Calculated properties

Compound & Symmetry & Theory & Remark & Result \\
\hline
tetragonal Rh$_{2}$ZnAl & P4/mmm & HSE06 hybrid DFT & - & unit cell volume 52.77 Å³; number of formula units Z 1 \\
monoclinic ordered BaSi$_{0.25}$Ge$_{0.75}$ & Cm & SevenNet-l3i5 (machine-learned potential) & - & unit cell volume 542.5 Å³; number of atoms in the cell 16; volume per atom 33.91 Å³ \\
monoclinic Ta$_{3}$NbC$_{3}$ & Cm & r2SCAN meta-GGA & - & unit cell volume 174.0 Å³; number of formula units Z 2 \\
tetragonal Ba$_{2}$ScWO$_{5}$N & I4mm & r2SCAN meta-GGA & - & unit cell volume (20 atoms) 280.0 Å³; volume per atom 14.00 Å³ \\
tetragonal HfZrSiGeO$_{8}$ & I$\bar{4}$ & DFT (PBE) & - & unit cell volume 247.7 Å³; number of formula units Z 2; volume per atom 10.32 Å³ \\
triclinic Co$_{2}$CuPtNi$_{3}$ & P$\bar{1}$ & EAM (force field) & - & unit cell volume (14 atoms) 159.1 Å³ \\
cubic MgRuIrAl & F$\bar{4}$3m & DFT (PBEsol) & - & unit cell volume 221.4 Å³; number of formula units Z 4 \\
tetragonal Ca$_{3}$Fe$_{2}$O$_{4}$Cl$_{2}$ & I4/mmm & r2SCAN meta-GGA & - & unit cell volume 318.3 Å³; number of atoms in the cell 22; volume per atom 14.47 Å³ \\
rhombohedral Ag$_{5}$Cu$_{2}$ & R$\bar{3}$m & DFT (PBEsol) & - & unit cell volume (hexagonal axes, Z = 3) 320.6 Å³ \\
Cd4ZnTe5 & I-4m2 & Stillinger-Weber (force field) & - & unit cell volume 655.4 Å³; number of formula units Z 2 \\
triclinic KMo$_{5}$Se$_{2}$S$_{8}$ & P$\bar{1}$ & revTPSS & - & unit cell volume 763.8 Å³; number of formula units Z 2 \\
triclinic Sc$_{2}$Ge$_{2}$NF$_{13}$ & P$\bar{1}$ & r2SCAN+rVV10 & - & unit cell volume 463.7 Å³; number of formula units Z 2 \\
hexagonal SiSn & P6$_{3}$mc & GFN1-xTB (tight binding) & - & unit cell volume 110.0 Å³; number of formula units Z 2 \\
Nd2Pd3Sb4 & P21/m & r2SCAN+rVV10 & - & unit cell volume (18 atoms) 416.5 Å³ \\
hexagonal Hf$_{5}$GaGe$_{3}$ & P6$_{3}$/mcm & r2SCAN meta-GGA & - & unit cell volume 329.0 Å³; number of formula units Z 2 \\
cubic Ta$_{2}$CoRu & Fm$\bar{3}$m & r2SCAN meta-GGA & - & unit cell volume (Z = 4) 243.2 Å³ \\
LiWRu2 & Fm-3m & DFT (PBEsol) & - & unit cell volume 213.9 Å³; number of formula units Z 4; volume per atom 13.37 Å³ \\
tetragonal SrZrN$_{2}$ & P4/nmm & AM05 & - & unit cell volume (Z = 2) 133.9 Å³ \\
trigonal PtRu$_{2}$ & P$\bar{3}$m1 & DFT (PBEsol) & - & unit cell volume (3 atoms) 41.78 Å³; volume per atom 13.93 Å³ \\
rhombohedral CsNa$_{2}$Au$_{3}$Bi$_{2}$ & R$\bar{3}$m & LAK & doubtful: it relaxed to a cell whose proportions differ from the given one's by over 8% & unit cell volume (hexagonal axes, Z = 3) 779.0 Å³ \\
rhombohedral Pb$_{7}$Se$_{6}$Te & R3m & r2SCAN meta-GGA & - & unit cell volume (hexagonal axes, Z = 3) 1645 Å³; volume per atom 39.17 Å³ \\
body-centered tetragonal carbon & - & MEAM (force field) & - & unit cell volume 48.00 Å³; number of atoms in the cell 8; volume per atom 6.000 Å³ \\
trigonal magnesium germanium nitride (MgGeN$_{2}$) & P3m1 & DFT (PBE) & - & unit cell volume (4 atoms) 49.30 Å³; volume per atom 12.33 Å³ \\
monoclinic Ca$_{2}$Sc$_{3}$InO$_{8}$ & Cm & HSE06 hybrid DFT & - & unit cell volume (28 atoms) 336.7 Å³; volume per atom 12.02 Å³ \\